DFT results

compound; space group; method; remark; result
Sr2CrO5; C2/m; r2SCAN + SOC; The undoped crystal's own electrons and holes change the coefficient by 10 μV/K or more up to 10¹⁹ per cm³ at 900 K, and the second set's often at heavier doping and lower temperature too. Those values hang on the gap, and on giving electrons and holes the same relaxation time. r2SCAN usually makes a gap too narrow. HSE06 gives these bands a gap of 2.13 eV; "thermopower S (undoped, best-conducting direction, 600 K) 850 μV K⁻¹; thermopower S (undoped, best-conducting direction, 900 K) 601 μV K⁻¹; intrinsic thermopower along the second most conductive direction at 600 K -335 μV K⁻¹; intrinsic thermopower along the second most conductive direction at 900 K -275 μV K⁻¹; thermoelectric power of the undoped crystal along its least conducting principal axis at 600 K -518 μV K⁻¹; thermoelectric power of the undoped crystal along its least conducting principal axis at 900 K -392 μV K⁻¹"
Zn₂CdTe₃; Cc; r2SCAN + SOC; -; "thermopower S (undoped, best-conducting direction, 900 K) -462 μV K⁻¹; intrinsic thermopower along the second most conductive direction at 900 K -471 μV K⁻¹; thermoelectric power of the undoped crystal along its least conducting principal axis at 900 K -457 μV K⁻¹"
In₂Cu₂SeS₃; C2; r2SCAN + SOC; The undoped crystal's own electrons and holes change the coefficient by 10 μV/K or more up to 10¹⁹ per cm³ at 600 K and up to 10²⁰ at 900 K, and the second set's often at heavier doping and lower temperature too. Those values, of which some even have their sign reversed, hang on the gap, and on giving electrons and holes the same relaxation time. r2SCAN usually makes a gap too narrow. HSE06 gives these bands a gap of 1.09 eV; "thermoelectric power of the undoped crystal along its least conducting principal axis at 300 K -424 μV K⁻¹; thermoelectric power of the undoped crystal along its least conducting principal axis at 600 K -189 μV K⁻¹; thermoelectric power of the undoped crystal along its least conducting principal axis at 900 K -123 μV K⁻¹"
Bi₂Mg₆AsN; Fm3̄m; r2SCAN + SOC; The undoped crystal's own electrons and holes change the coefficient by 10 μV/K or more up to 10¹⁸ per cm³ at 600 K and up to 10¹⁹ at 900 K, and the second set's often at heavier doping and lower temperature too. Those values, of which some even have their sign reversed, hang on the gap, and on giving electrons and holes the same relaxation time. r2SCAN usually makes a gap too narrow. HSE06 gives these bands a gap of 0.39 eV; "intrinsic thermopower at 300 K -372 μV K⁻¹; intrinsic thermopower at 600 K -182 μV K⁻¹; intrinsic thermopower at 900 K -150 μV K⁻¹"
LaP₇; P2₁/c; HSE06 + SOC; -; intrinsic thermopower at 900 K -363 μV K⁻¹
AlTe; P6₃/mmc; HSE06 + SOC; -; intrinsic S_aa(900 K) -526 μV K⁻¹
skutterudite IrAs₃; -; r2SCAN + SOC; The undoped crystal's own electrons and holes change the coefficient by 10 μV/K or more up to 10¹⁸ per cm³ at 600 K and up to 10¹⁸ at 900 K, and the second set's often at heavier doping and lower temperature too. Those values hang on the gap, and on giving electrons and holes the same relaxation time. r2SCAN usually makes a gap too narrow. HSE06 gives these bands a gap of 0.78 eV; "intrinsic thermopower at 300 K 554 μV K⁻¹; intrinsic thermopower at 600 K 251 μV K⁻¹; intrinsic thermopower at 900 K 162 μV K⁻¹"
Ag2HgSiSe2S2; C2; HSE06 + SOC; -; intrinsic thermopower at 900 K -495 μV K⁻¹